Crystal, Symmetry, System, Functional, Theoretical VBM–CBM gap [eV]
rhombohedral Cu6V2SeS7, R3m, -, r2SCAN+rVV10, 1.15
orthorhombic Ba4Pt2ZnCuSb4, Imm2, -, BEEF-vdW, 0.00
tetragonal CaFAt, P4/nmm, "isolated sheet, 3 ML", vdW-DF2, 3.03
trigonal BiPdSnO6, P-31c, -, HSE, 0.00